First-principles data

With r²SCAN+rVV10 with HSE06 band edges, we obtain for substitutional La on the Hg site (LaHg) in SnHg2Rb2Te4 [C2/m] (at the defect's most favorable μ limit) an E_form at the VBM (q = +1) of 0.38 eV and an E_form at the VBM (q = 0) of 1.12 eV.

With HSE06, we obtain for the Si-Zn pair (SiGa–ZnGa) in CuAu-type In0.5Ga0.5As (ordered alloy phase) a pairing energy (energy cost of separating the pair) for (Si_Ga-Zn_Ga)[0] from Si_Ga[+1] + Zn_Ga[-1] of 0.30 eV.

With r2SCAN, we obtain for the (1-11) facet of SnRu4Ge2Si [P1] a γ_surf of 1.77 J/m2.

Calculations on ZnMnF4 [P2_1/c] with MACE-MPA-0 (machine-learned potential) (remark: not the ground state) yield an incompressibility of 89 GPa.

With HISS, we obtain for FeCrCoO4 [Imma] (remark: not the ground state) a maximum local spin moment of 4.106 μ_B.

With r²SCAN+rVV10, we obtain for Cu3Au(100) (Pm-3m) on top of CaO2(001) (I4/mmm) a shortest nearest-neighbour distance across the interface of 1.83 Å and a dipole potential step across the interface of 0.10 eV.

With r2SCAN, we obtain for DyOsB2 [Pnma] a maximum ρλ over the transport axes of 37.3 ×10⁻¹⁶ Ω m².

Calculations on a Mo(110)/PdCoO2(01−12) stack with r²SCAN+rVV10 (remark: this method failed its lab check) yield a work of interfacial separation per unit area of 3.68 J/m2, an adhesion energy W_ad (capped at twice the metal's surface energy) of 3.68 J/m2 and an equilibrium wetting angle θ_eq of 85 degrees.

Calculations on PaGdBa2O6 [C2/m] with r2SCAN yield a number of electrons in occupied 6d states per Pa atom of 1.8, a mean energy of the filled protactinium 6d states measured from the valence band edge of -2.79 eV, a number of electrons in occupied 5f states per Pa atom of 1.5, a mean energy of the filled protactinium 5f states measured from the valence band edge of -1.61 eV, a number of electrons in occupied 2p states per O atom of 4.9 and a mean energy of the filled oxygen 2p states measured from the valence band edge of -1.76 eV.

With r²SCAN+rVV10, we obtain for SnPdS4 [C2/m] a volume per atom of 20.6 Å³ per atom.

Calculations on IrFeCuO6 [P-31c] with r²SCAN+U yield a DOS at the Fermi level (SOC included) of 0.45 per eV per atom.

With LDA, we obtain for GaInAl2Te2SeS [Cm] a m_e* of 0.32 mₑ.